Simulation summary

Calculations on YBi2Cu2O4Se2 (space group No. 139) with r2SCAN+rVV10 yield a linear thermal expansion coefficient αa at room temperature of 12.9 10⁻⁶/K, a b-axis CTE at room temperature of 12.9 10⁻⁶/K and a c-axis CTE at room temperature of 11.4 10⁻⁶/K.
With r2SCAN, we obtain for Sc3PS2 (space group No. 71) an optical dielectric constant (real part, 633 nm) of 0.10 and an imaginary permittivity ε″ at 633 nm of 2.3.
With HSE06, we obtain for O vacancy in Lu(SeO3)F (space group P21/m) (site 2e at 0.08 0.25 0.47) a charge-state transition level (2+/1+) referenced to the VBM of 1.38 eV, a charge-state transition level (2+/1+) under the CBM of 4.03 eV, a charge-state transition level (1+/0) referenced to the VBM of 2.12 eV and a charge-state transition level (1+/0) under the CBM of 3.30 eV.
Calculations on Ca3LaFe4O12 (space group No. 6) with r2SCAN+U yield a Vzz at the La nucleus of -7.17 ×10²¹ V/m², an EFG asymmetry (La) of 0.83, a size of the La NMR quadrupolar coupling CQ of 35.7 MHz and a highest nuclear quadrupole resonance frequency of lanthanum of 7.08 MHz.
Calculations on a (102)-oriented Ga2SiS surface (space group No. 122) with r2SCAN yield a surface energy σ of 0.82 J m-2.
With r2SCAN+rVV10, we obtain for 1L-MoS2 contacted by Mo(111) (remark: the sheet didn't stay whole) an unrelaxed interfacial cleavage energy of 2.29 J m-2, an equilibrium interlayer distance deq of 1.79 Å, a WF of the contact of 4.00 eV and a change in E_vac after adding the 2D layer of 0.890 eV.
Calculations on RbV2O4(IO3)3 (space group No. 46) with r2SCAN shifted to the HSE06 gap yield a long-wavelength limit of the optical refractive index n∞ of 2.16, an optical dielectric constant of 4.69, a refractive index n (λ = 589 nm) of 2.30, a Δn(λ → ∞) of 0.287, a birefringence value (Δn) at λ = 589 nm of 0.412 and a photon energy at which the direct absorption coefficient reaches 1 μm⁻¹ of 2.78 eV.
With r2SCAN with HSE06 band edges, we obtain for F at the O position in Li8Nb2O9 (space group No. 2) (2i, frac. coords. 0.02 0.36 0.86, growth conditions minimizing the defect's E_form) (remark: further charges may be stable) an energy of formation for net charge +1 with the electron chemical potential at the VBM of -3.19 eV and an energy of formation for net charge 0 with the electron chemical potential at the VBM of 0.77 eV.
Calculations on VF4 (vanadium tetrafluoride) (space group No. 15) with r2SCAN+U+rVV10 yield a distance to the convex hull of 55 meV/atom and a D_calc of 3.38 g cm⁻³. Measurements on VF4 (hexagonal) find a density of 3150 kg/m³.
Calculations on Sc2MnFeGe2 (space group No. 72) with r2SCAN yield a mean Bader charge on scandium atoms of 1.53 e, a mean Bader charge on manganese atoms of 0.28 e, a mean Bader charge on iron atoms of -0.03 e and a mean Bader charge on germanium atoms of -1.65 e.
With r2SCAN, we obtain for La2Cu4AuGe3 (space group No. 115) a hyperbolic spectral bandwidth Δ(ħω) of 0.00 eV and a mean imaginary dielectric constant ε₂ due to interband transitions at wavelengths of 800 to 2500 nm of 35.
Calculations on Mo at the Nb position in Nb2P4O15 (space group No. 4) (position 2a, x/a = 0.22, y/b = 0.98, z/c = 0.9) with r2SCAN with HSE06 band edges (remark: Its formation energy is below zero at every Fermi level, so either the crystal takes up this defect in bulk, or a competing phase that would limit it isn't listed) yield a zero-phonon line for hole capture in charge state 0 of 2.79 eV, a relaxation energy for hole capture in charge state 0 of 0.98 eV, a ⟨ħω⟩ (h⁺ capture, initial q = 0) of 110 meV, a Huang–Rhys factor (lower bound) for hole capture in the 0 charge state of 8.9, a classical activation barrier to radiationless hole capture at a centre of charge 0 of 0.84 eV and an emission peak energy for radiative hole capture in charge state 0 of 1.81 eV.
With r2SCAN, we obtain for La3Pd2Cu3 (space group No. 63) a lanthanum 5d density of states at the Fermi energy per eV per lanthanum atom of 1.03, a lanthanum 4f density of states at the Fermi energy per eV per lanthanum atom of 0.087, a palladium 4d density of states at the Fermi energy per eV per palladium atom of 0.11 and a copper 3d density of states at the Fermi energy per eV per copper atom of 0.076.
With r2SCAN, we obtain for Cu3GaAl2Se6 (space group No. 5) a temperature coefficient of the valence band edge at room temperature (fixed lattice) of 0.00 meV/K, a VBM ZPR (fixed lattice) of 18 meV and a VBM renormalization at room temperature without thermal expansion of 13 meV.
With HSE06, we obtain for MnIn2TiO6 (space group No. 146) a theoretical band gap of 2.53 eV.
Calculations on Pt(111) grown on Pd5B2(100) with r2SCAN+rVV10 yield a work of separation of 3.77 J m-2, a shortest interatomic distance across the interface of 2.10 Å and an interfacial contact potential of 0.974 eV.
With r2SCAN, we obtain for MgAg2In2 (space group P-3m1) a hyperbolic spectral bandwidth Δ(ħω) of 0.00 eV and a mean imaginary dielectric constant ε₂ due to interband transitions at wavelengths of 800 to 2500 nm of 19.
With r2SCAN, we obtain for LaYTeO6 (space group P-31c) an effective mass of holes in the a–b plane of 3.8 mₑ and a hole mass parallel to the c-axis of 5.3 mₑ.
Calculations on InGaSb2 (space group P3m1) with vdW-DF2 yield a bulk modulus B of 30 GPa.
Calculations on HfV2Al4 (space group No. 139) with r2SCAN yield a formation enthalpy of -0.40 eV atom⁻¹.
With r2SCAN, we obtain for the (101) surface of Hf3NiSb7 (space group Pnma) (ending in Sb over Sb and Sb) a vertical relaxation of surface antimony (negative towards the centre of the slab) of -0.27 Å.
With r2SCAN, we obtain for SrO3 (space group No. 41) a largest longitudinal piezoelectric stress constant of 0.73 C/m², a highest longitudinal piezoelectric charge constant d of 16.6 pC/N, a highest piezoelectric d constant for shear deformation of 26.1 pC/N, an absolute value of the hydrostatic piezoelectric modulus dh of 3.3 pC/N, a piezoelectric voltage constant g33 maximized over crystal orientation of 227 mV m/N and a maximum k_t² of 9.9 %.
With GFN1-xTB (tight binding), we obtain for B4P2AsSb (space group No. 115) a bulk modulus B of 148 GPa.
With r2SCAN shifted to the HSE06 gap, we obtain for BaCuSi2As3 (space group Pnma) a long-wavelength limit of the optical refractive index n∞ of 3.27, an optical dielectric constant of 10.7, a refractive index n (λ = 589 nm) of 3.93, a Δn(λ → ∞) of 0.265, a birefringence value (Δn) at λ = 589 nm of 0.529 and a photon energy at which the direct absorption coefficient reaches 1 μm⁻¹ of 1.88 eV.